Simulation summary

Crystal	Space group	Method	Result
SbBN2	P3m1, #156	vdW-DF	volume of the conventional unit cell 47.72 Å³; number of formula units Z 1
ordered Hf0.5Ti0.5O2	P-421m, #113	PBEsol	unit cell volume 136.7 Å³; number of atoms in the cell 12
TaFeRuGa	F-43m, #216	r²SCAN	unit cell volume 218.7 Å³; number of formula units Z 4; volume per atom 13.67 Å³
Rb2Sr2Te3	I213, #199	r²SCAN+rVV10	unit cell volume 1057 Å³; number of formula units Z 4